{"formula": "fluorite-type MnF2", "xc": "r2SCAN+U", "magnetic moment [Bohr magnetons per atom]": 0.00}
{"formula": "BaSr2CaSnSeS4", "sg": "Cmc2_1", "xc": "r2SCAN+rVV10", "magnetic moment [Bohr magnetons per atom]": 0.00}
{"formula": "BaSr2FeO5", "sg": "Immm", "case": "spins alternating (110) planes", "xc": "DFT (r2SCAN)", "remark": "doubtful", "magnetic moment [Bohr magnetons per atom]": 0.11}
{"formula": "BaRhWO6", "sg": "P312", "xc": "LDA+SOC", "magnetic moment [Bohr magnetons per atom]": 0.10}
{"formula": "Ti4Rh2Zn3", "sg": "C2/m", "xc": "DFT (r2SCAN)", "magnetic moment [Bohr magnetons per atom]": 0.00}
{"formula": "Au2HfAl", "sg": "Fm-3m", "xc": "DFT (r2SCAN)", "magnetic moment [Bohr magnetons per atom]": 0.00}
{"formula": "Au17Al18S36Br", "sg": "P-6m2", "xc": "B3LYP", "magnetic moment [Bohr magnetons per atom]": 0.00}
{"formula": "brunogeierite (Fe2GeO4)", "xc": "r2SCANh", "remark": "the magnetic order is undecided", "magnetic moment [Bohr magnetons per atom]": 0.00}
{"formula": "VCrB4", "sg": "Pmmm", "xc": "TM", "magnetic moment [Bohr magnetons per atom]": 0.19}
{"formula": "V2MoOs", "sg": "Fm-3m", "xc": "DFT (r2SCAN)", "magnetic moment [Bohr magnetons per atom]": 0.00}
{"formula": "LaFeO3", "sg": "Imma", "xc": "DFT (PBEsol)", "magnetic moment [Bohr magnetons per atom]": 0.00, "lab value": "LaFeO3 (orthorhombic perovskite, Pnma): saturation moment per atom = 0.0088 μB (single crystal, in a saturating field, weak ferromagnetic moment of canted antiferromagnet, bulk)"}
{"formula": "FeRhO2(SO4)", "sg": "Pm", "xc": "r2SCAN+U+rVV10", "remark": "the magnetic order is undecided", "magnetic moment [Bohr magnetons per atom]": 0.01}